Values from experiment

## NdFeO3 (orthorhombic perovskite, for Fe)
Measured results
ordered moment: 4.6 μB